First-principles data

At the r2SCAN meta-GGA level, intermetallic NbPd<sub>6</sub>Au<sub>2</sub> in P4<sub>2</sub>/mnm shows an imaginary dielectric function ε<sub>2</sub> (interband only) at 3 eV of 18 and an imaginary dielectric function ε<sub>2</sub> (interband only) at 5 eV of 5.1.
At the r2SCAN meta-GGA level, intermetallic Fe<sub>5</sub>Cu in Cmmm shows an imaginary dielectric function ε<sub>2</sub> (interband only) at 3 eV of 14 and an imaginary dielectric function ε<sub>2</sub> (interband only) at 5 eV of 6.0.
At the r2SCAN+rVV10 level, La5IrS4 in I4/m shows an imaginary dielectric function ε<sub>2</sub> (interband only) at 0.5 eV of 24, an imaginary dielectric function ε<sub>2</sub> (interband only) at 0.75 eV of 27, an imaginary dielectric function ε<sub>2</sub> (interband only) at 1 eV of 22, an imaginary dielectric function ε<sub>2</sub> (interband only) at 1.25 eV of 12, an imaginary dielectric function ε<sub>2</sub> (interband only) at 1.5 eV of 7.7 and an imaginary dielectric function ε<sub>2</sub> (interband only) at 2 eV of 3.9.
According to r2SCAN meta-GGA, intermetallic Y<sub>3</sub>MgAu<sub>2</sub> in P4/mmm has an imaginary dielectric function ε<sub>2</sub> (interband only) at 0.5 eV of 62, an imaginary dielectric function ε<sub>2</sub> (interband only) at 0.75 eV of 43, an imaginary dielectric function ε<sub>2</sub> (interband only) at 1 eV of 25, an imaginary dielectric function ε<sub>2</sub> (interband only) at 1.25 eV of 18, an imaginary dielectric function ε<sub>2</sub> (interband only) at 1.5 eV of 17 and an imaginary dielectric function ε<sub>2</sub> (interband only) at 2 eV of 10.
At the r2SCAN meta-GGA level, Sr3RhCu in P21/m shows an imaginary dielectric function ε<sub>2</sub> (interband only) at 0.5 eV of 34, an imaginary dielectric function ε<sub>2</sub> (interband only) at 0.75 eV of 28, an imaginary dielectric function ε<sub>2</sub> (interband only) at 1 eV of 23, an imaginary dielectric function ε<sub>2</sub> (interband only) at 1.25 eV of 16, an imaginary dielectric function ε<sub>2</sub> (interband only) at 1.5 eV of 15 and an imaginary dielectric function ε<sub>2</sub> (interband only) at 2 eV of 15.
According to r2SCAN meta-GGA, intermetallic SrMg<sub>2</sub>Au<sub>2</sub>In in P-3m1 has an imaginary dielectric function ε<sub>2</sub> (interband only) at 0.5 eV of 62, an imaginary dielectric function ε<sub>2</sub> (interband only) at 0.75 eV of 52, an imaginary dielectric function ε<sub>2</sub> (interband only) at 1 eV of 31, an imaginary dielectric function ε<sub>2</sub> (interband only) at 1.25 eV of 20, an imaginary dielectric function ε<sub>2</sub> (interband only) at 1.5 eV of 19 and an imaginary dielectric function ε<sub>2</sub> (interband only) at 2 eV of 21.
According to r2SCAN+rVV10, Ba2Ni2Rh in R-3m has an imaginary dielectric function ε<sub>2</sub> (interband only) at 0.5 eV of 36, an imaginary dielectric function ε<sub>2</sub> (interband only) at 0.75 eV of 23, an imaginary dielectric function ε<sub>2</sub> (interband only) at 1 eV of 32, an imaginary dielectric function ε<sub>2</sub> (interband only) at 1.25 eV of 20, an imaginary dielectric function ε<sub>2</sub> (interband only) at 1.5 eV of 17 and an imaginary dielectric function ε<sub>2</sub> (interband only) at 2 eV of 11.
According to r2SCAN+rVV10, Sn2Se2S in Cmc21 has an imaginary dielectric function ε<sub>2</sub> (interband only) at 0.5 eV of 25, an imaginary dielectric function ε<sub>2</sub> (interband only) at 0.75 eV of 23, an imaginary dielectric function ε<sub>2</sub> (interband only) at 1 eV of 17, an imaginary dielectric function ε<sub>2</sub> (interband only) at 1.25 eV of 9.6, an imaginary dielectric function ε<sub>2</sub> (interband only) at 1.5 eV of 6.4 and an imaginary dielectric function ε<sub>2</sub> (interband only) at 2 eV of 7.2.
At the r2SCAN meta-GGA level, intermetallic La<sub>2</sub>NiAu<sub>3</sub>Sn<sub>4</sub> in P-4m2 shows an imaginary dielectric function ε<sub>2</sub> (interband only) at 3 eV of 14 and an imaginary dielectric function ε<sub>2</sub> (interband only) at 5 eV of 7.8.
According to r2SCAN meta-GGA, nickel gallium germanide (Ni<sub>9</sub>Ga<sub>2</sub>Ge) in P4/mmm has an imaginary dielectric function ε<sub>2</sub> (interband only) at 3 eV of 8.7 and an imaginary dielectric function ε<sub>2</sub> (interband only) at 5 eV of 7.6.
At the r2SCAN meta-GGA level, intermetallic V<sub>9</sub>Cu in Cmmm shows an imaginary dielectric function ε<sub>2</sub> (interband only) at 3 eV of 22 and an imaginary dielectric function ε<sub>2</sub> (interband only) at 5 eV of 8.2.
According to r2SCAN meta-GGA, intermetallic Cu<sub>3</sub>Ag in P4/nmm has an imaginary dielectric function ε<sub>2</sub> (interband only) at 3 eV of 5.8 and an imaginary dielectric function ε<sub>2</sub> (interband only) at 5 eV of 5.6.